clinoenstatite (MgSiO3) (space group P21/c), substitutional aluminum on the silicon site, site 4e at 0.05 0.16 0.82; r2SCAN with HSE06 band edges; zero phonon line (electron capture at charge 0): 5.22 eV; relaxation energy (electron capture at charge 0): 1.13 eV; mean phonon energy (electron capture at charge 0): 78 meV; lower bound on the Huang Rhys factor (electron capture at charge 0): 14.5; classical barrier to nonradiative capture (electron capture at charge 0): 3.68 eV; emission peak if radiative (electron capture at charge 0): 4.08 eV
CdZnTe2 (space group P-4m2), substitutional vanadium on the zinc site; r2SCAN+rVV10 with HSE06 band edges; zero phonon line (electron capture at charge +1): 1.07 eV; relaxation energy (electron capture at charge +1): 0.26 eV; mean phonon energy (electron capture at charge +1): 15 meV; lower bound on the Huang Rhys factor (electron capture at charge +1): 17.7; classical barrier to nonradiative capture (electron capture at charge +1): 0.62 eV; emission peak if radiative (electron capture at charge +1): 0.81 eV
2H-WSe2, hydrogen interstitial; HSE06; zero phonon line (hole capture at charge 0): 1.15 eV; relaxation energy (hole capture at charge 0): 0.41 eV; mean phonon energy (hole capture at charge 0): 33 meV; lower bound on the Huang Rhys factor (hole capture at charge 0): 12.4; classical barrier to nonradiative capture (hole capture at charge 0): 0.33 eV; emission peak if radiative (hole capture at charge 0): 0.74 eV
Ga2TeSe4 (space group I4/m), Se vacancy; r2SCAN+rVV10 with HSE06 band edges; zero phonon line (electron capture at charge 0): 1.63 eV; relaxation energy (electron capture at charge 0): 1.23 eV
Na3SbO3 (space group I-43m), substitutional tellurium on the antimony site; r2SCAN with HSE06 band edges; zero phonon line (hole capture at charge 0): 2.71 eV; relaxation energy (hole capture at charge 0): 0.83 eV; mean phonon energy (hole capture at charge 0): 55 meV; lower bound on the Huang Rhys factor (hole capture at charge 0): 15.1; classical barrier to nonradiative capture (hole capture at charge 0): 1.07 eV; emission peak if radiative (hole capture at charge 0): 1.88 eV
Ga5As3Se3 (space group Pmm2), substitutional oxygen on the arsenic site, site 1c at 0.5 0 0.25; r2SCAN+rVV10 with HSE06 band edges; zero phonon line (hole capture at charge 0): 0.76 eV; relaxation energy (hole capture at charge 0): 0.24 eV; mean phonon energy (hole capture at charge 0): 18 meV; classical barrier to nonradiative capture (hole capture at charge 0): 0.28 eV; emission peak if radiative (hole capture at charge 0): 0.52 eV; emission width at 300 K (hole capture at charge 0): 0.27 eV
Ba5SrO6 (space group C2/m), strontium vacancy; r2SCAN with HSE06 band edges (remark: further charges may be stable); zero phonon line (electron capture at charge -1): 3.01 eV
Ba2GeP2 (space group P21/c), substitutional carbon on the phosphorus site, site 4e at 0.24 0.6 0.66; r2SCAN+rVV10 with HSE06 band edges; zero phonon line (hole capture at charge -1): 0.48 eV; relaxation energy (hole capture at charge -1): 0.16 eV; mean phonon energy (hole capture at charge -1): 27 meV; lower bound on the Huang Rhys factor (hole capture at charge -1): 6.2; classical barrier to nonradiative capture (hole capture at charge -1): 0.16 eV; emission peak if radiative (hole capture at charge -1): 0.32 eV
SrNiF6 (space group R-3m), substitutional neodymium on the strontium site; r2SCAN with HSE06 band edges (remark: further charges may be stable); zero phonon line (hole capture at charge 0): 2.29 eV; relaxation energy (hole capture at charge 0): 1.07 eV; mean phonon energy (hole capture at charge 0): 46 meV; lower bound on the Huang Rhys factor (hole capture at charge 0): 23.4; classical barrier to nonradiative capture (hole capture at charge 0): 0.35 eV; emission peak if radiative (hole capture at charge 0): 1.22 eV
Aurivillius-phase SrBi2Ta2O9 (space group Cmc21), Sn on Bi's site; r2SCAN with HSE06 band edges; zero phonon line (hole capture at charge -1): 2.23 eV; relaxation energy (hole capture at charge -1): 1.18 eV; mean phonon energy (hole capture at charge -1): 43 meV; lower bound on the Huang Rhys factor (hole capture at charge -1): 27.4; classical barrier to nonradiative capture (hole capture at charge -1): 0.24 eV; emission peak if radiative (hole capture at charge -1): 1.06 eV
Sc3GaTe6 (space group Cmc21), Ga on Te's site, site 4a at 0 0.46 0.8; r2SCAN+rVV10 with HSE06 band edges (remark: further charges may be stable); zero phonon line (hole capture at charge 0): 0.78 eV; relaxation energy (hole capture at charge 0): 0.38 eV; mean phonon energy (hole capture at charge 0): 14 meV; lower bound on the Huang Rhys factor (hole capture at charge 0): 26.6; classical barrier to nonradiative capture (hole capture at charge 0): 0.11 eV; emission peak if radiative (hole capture at charge 0): 0.40 eV
Bi6HfO8(PO4)2 (space group C2), Hf on Bi's site, site 4c at 0.17 0.5 0.68; r2SCAN with HSE06 band edges (remark: further charges may be stable); zero phonon line (hole capture at charge 0): 3.76 eV; relaxation energy (hole capture at charge 0): 1.46 eV; mean phonon energy (hole capture at charge 0): 36 meV; lower bound on the Huang Rhys factor (hole capture at charge 0): 40.4; classical barrier to nonradiative capture (hole capture at charge 0): 0.90 eV; emission peak if radiative (hole capture at charge 0): 2.30 eV
Sn2TeSe6 (space group C2/m), Sb on Sn's site; r2SCAN+rVV10 with HSE06 band edges; zero phonon line (hole capture at charge -1): 0.30 eV; relaxation energy (hole capture at charge -1): 0.20 eV; mean phonon energy (hole capture at charge -1): 17 meV; lower bound on the Huang Rhys factor (hole capture at charge -1): 11.5; classical barrier to nonradiative capture (hole capture at charge -1): 0.01 eV
delafossite CuGaO2, oxygen self-interstitial; r2SCAN with HSE06 band edges; zero phonon line (electron capture at charge +1): 1.67 eV; relaxation energy (electron capture at charge +1): 0.21 eV; emission peak if radiative (electron capture at charge +1): 1.46 eV; emission width at 300 K (electron capture at charge +1): 0.25 eV
Ca2(Se2O5)(SeO3) (space group P-1), calcium self-interstitial; r2SCAN with HSE06 band edges (remark: further charges may be stable); zero phonon line (hole capture at charge 0): 2.74 eV; relaxation energy (hole capture at charge 0): 1.31 eV; mean phonon energy (hole capture at charge 0): 47 meV; classical barrier to nonradiative capture (hole capture at charge 0): 0.39 eV; emission peak if radiative (hole capture at charge 0): 1.43 eV; emission width at 300 K (hole capture at charge 0): 0.69 eV
MgCoBO4 (space group Pnma), substitutional silicon on the boron site; r2SCAN with HSE06 band edges; zero phonon line (hole capture at charge 0): 3.18 eV; relaxation energy (hole capture at charge 0): 0.54 eV; mean phonon energy (hole capture at charge 0): 79 meV; lower bound on the Huang Rhys factor (hole capture at charge 0): 6.8; classical barrier to nonradiative capture (hole capture at charge 0): 3.22 eV; emission peak if radiative (hole capture at charge 0): 2.64 eV
YOF (space group P21/c), fluorine vacancy; r2SCAN with HSE06 band edges (remark: further charges may be stable); zero phonon line (hole capture at charge 0): 4.30 eV; relaxation energy (hole capture at charge 0): 1.36 eV; mean phonon energy (hole capture at charge 0): 42 meV; lower bound on the Huang Rhys factor (hole capture at charge 0): 32.7; emission peak if radiative (hole capture at charge 0): 2.94 eV
InAl7N8 (space group Cm), Mg on In's site; HSE06 (remark: further charges may be stable); zero phonon line (electron capture at charge 0): 3.92 eV; relaxation energy (electron capture at charge 0): 0.65 eV; mean phonon energy (electron capture at charge 0): 72 meV; lower bound on the Huang Rhys factor (electron capture at charge 0): 9.0; classical barrier to nonradiative capture (electron capture at charge 0): 4.13 eV; emission peak if radiative (electron capture at charge 0): 3.27 eV
HfSiO4 (space group I41/amd), nitrogen interstitial; HSE06; zero phonon line (electron capture at charge 0): 4.17 eV; relaxation energy (electron capture at charge 0): 1.66 eV; mean phonon energy (electron capture at charge 0): 80 meV; lower bound on the Huang Rhys factor (electron capture at charge 0): 20.7; classical barrier to nonradiative capture (electron capture at charge 0): 0.94 eV; emission peak if radiative (electron capture at charge 0): 2.50 eV
OsSbSe (space group P21/c), substitutional bromine on the selenium site; r2SCAN with HSE06 band edges (remark: further charges may be stable); zero phonon line (hole capture at charge 0): 1.11 eV; relaxation energy (hole capture at charge 0): 0.20 eV; mean phonon energy (hole capture at charge 0): 22 meV; emission peak if radiative (hole capture at charge 0): 0.91 eV
HgCd3Cl8 (space group R-3m), substitutional manganese on the cadmium site; r2SCAN+rVV10 with HSE06 band edges; zero phonon line (electron capture at charge +1): 2.62 eV
CaGa2O4 (space group Pna21), O vacancy, site 4a at 0.09 0.13 0.52; r2SCAN with HSE06 band edges (remark: further charges may be stable); zero phonon line (hole capture at charge 0): 2.48 eV; relaxation energy (hole capture at charge 0): 1.36 eV; mean phonon energy (hole capture at charge 0): 43 meV; classical barrier to nonradiative capture (hole capture at charge 0): 0.23 eV; emission peak if radiative (hole capture at charge 0): 1.12 eV; emission width at 300 K (hole capture at charge 0): 0.69 eV
SrSiO3 (space group P-1), Cl on O's site, site 2i at 0.13 0.6 0.06; r2SCAN with HSE06 band edges; zero phonon line (hole capture at charge -1): 4.46 eV; relaxation energy (hole capture at charge -1): 2.72 eV; emission peak if radiative (hole capture at charge -1): 1.74 eV; emission width at 300 K (hole capture at charge -1): 0.98 eV
Li2(OH)I (space group Pnma), iodine vacancy; r2SCAN with HSE06 band edges; zero phonon line (hole capture at charge 0): 3.90 eV; relaxation energy (hole capture at charge 0): 1.02 eV; mean phonon energy (hole capture at charge 0): 48 meV; classical barrier to nonradiative capture (hole capture at charge 0): 2.04 eV; emission peak if radiative (hole capture at charge 0): 2.88 eV; emission width at 300 K (hole capture at charge 0): 0.61 eV